Computed values

DyMo6S8 (R-3), (11-20) surface, ending in half a plane of S over half a plane of S and Mo by r²SCAN -> surface energy 0.57 J/m²
Ti8Mo2Fe (C2/m) by r²SCAN -> volume 16.2 Å³ per atom
Sc3Mn2Pd (#123) by SevenNet-0 (machine-learned potential) (remark: doubtful: it relaxed to a cell whose proportions differ from the given one's by over 8%; without LO-TO splitting) -> top optical phonon 210 cm⁻¹
Ba2Sn(OH)8 (#14) by r²SCAN -> mean Bader basin volume (Ba) 24.5 Å³, mean Bader basin volume (Sn) 10.0 Å³, mean Bader basin volume (O) 16.6 Å³, mean Bader basin volume (H) 2.2 Å³
monoclinic hafnium oxide, defect pair of Sn replacing Hf and C replacing O by r²SCAN (remark: some electrons of C_O–Sn_Hf(-4) may be the host's own) -> transition level above valence band (-2/-4) 4.77 eV
K3Pb2NpS6 (#12) by r²SCAN+rVV10 -> energy above hull 0.0 meV/atom, cohesive energy 3.99 eV/atom, density 4.89 g/cm³, formation energy with spin-orbit coupling -1.261 eV/atom
NbVFe2Sb2 (#6) by HSE -> calculated band gap 0.19 eV
Lu5Bi3S12 (Pm) by G₀W₀@r²SCAN -> calculated band gap by G0W0 2.85 eV
C5H13NO (#19) by r²SCAN+rVV10 -> energy above hull 81 meV/atom, cohesive energy 4.11 eV/atom, density 1.16 g/cm³
LiCd2GaS4 (#121), lattice parameters set to LiZn2GaS4 values by r²SCAN -> lowest optical phonon at the zone centre (negative if imaginary) 56.78 cm⁻¹, mean electronic relative permittivity 5.112, long-wavelength refractive index (mean over directions) 2.261, birefringence (extraordinary less ordinary index) 0.035
Sr3YIrO6 (#167) by r²SCAN -> field gradient Vzz (O) 8.36 ×10²¹ V/m², field gradient's asymmetry (O) 0.15, quadrupole coupling size (O) 5.17 MHz, highest NQR line (O) 1.54 MHz
BaCaBiF (#129) by PBEsol0 -> calculated band gap 2.29 eV
Ga2TeS (P-3m1), -0.8% uniaxial strain along [1-100] by HSE06+D3 -> lattice constant a 3.818 Å, lattice constant c 33.16 Å, density 4.722 g/cm³, mean distance to the nearest neighbour 2.456 Å, shortest distance from S to its first shell of neighbours 2.397 Å, longest distance from S to its first shell of neighbours 2.408 Å
Cs4CaCd3Cl12 (#229) by r²SCAN+rVV10 -> field gradient Vzz (Cs) 0.85 ×10²¹ V/m², field gradient's asymmetry (Cs) 0.00, quadrupole coupling size (Cs) 0.071 MHz, highest NQR line (Cs) 0.015 MHz, field gradient Vzz (Ca) 0.00 ×10²¹ V/m², field gradient Vzz (Cd) -1.99 ×10²¹ V/m²
Rb2UI5Cl (I4mm) by r²SCAN+U -> hole mass (in the ab plane) 3.0 m_e, hole mass (along c) 2.8 m_e
Ca2Pt2Sn (#15) by r²SCAN -> states at the Fermi level per eV per atom of its element (Ca 3d) 0.33, states at the Fermi level per eV per atom of its element (Pt 5d) 0.28, states at the Fermi level per eV per atom of its element (Sn 5s) 0.032, states at the Fermi level per eV per atom of its element (Sn 5p) 0.76
Ag3SnP7 (#11), (100) face, Ag2Sn-terminated, with 3 P beneath by r²SCAN -> tensile surface stress averaged over directions 0.0 N/m
TiFeNi2 (#123) by r²SCAN + SOC -> orbital moments (spins along c, Ti) -0.011 μB, orbital moments (spins along a, Ti) -0.008 μB
Zn4TeSe3 (R3m), at 300 K by r²SCAN+rVV10 -> lattice thermal conductivity (a) 13 W/(m K), lattice thermal conductivity (b) 13 W/(m K), lattice thermal conductivity (c) 10 W/(m K)
YF3(010)/TiC(100) interface by r²SCAN+rVV10 (remark: an idealized interface; this method failed its lab check) -> inverse interface capacitance with frozen ions 4.3 m²/F, added equivalent oxide thickness with frozen ions 1.5 Å
C12H8CdCl2N2 (#15) by r²SCAN+rVV10 (remark: elastically unstable) -> elastic constant (C11) 16.3 GPa, elastic constant (C12) 8.3 GPa, elastic constant (C13) 13.6 GPa, elastic constant (C22) 46.4 GPa, elastic constant (C23) 13.2 GPa, elastic constant (C33) 26.3 GPa
SrLaAgSe3 (#62) by r²SCAN+rVV10 -> band centre from the valence band top (filled shells, Se 4p) -1.98 eV
ScZrTaO6 (P42nm), electrons by HSE06 + SOC -> Seebeck coefficient at 600 K (doping 1e+18 per cm³) -766 μV/K, Seebeck coefficient at 600 K (doping 1e+19 per cm³) -568 μV/K, Seebeck coefficient at 600 K (doping 1e+20 per cm³) -370 μV/K, Seebeck coefficient at 600 K (doping 1e+21 per cm³) -179 μV/K
Cd3ZnSe4 (#215) by r²SCAN -> band gap's slope at 300 K (by thermal expansion) -0.04 meV/K, band gap's zero point shift (by thermal expansion) -9 meV, band gap's shift at 300 K (by thermal expansion) -15 meV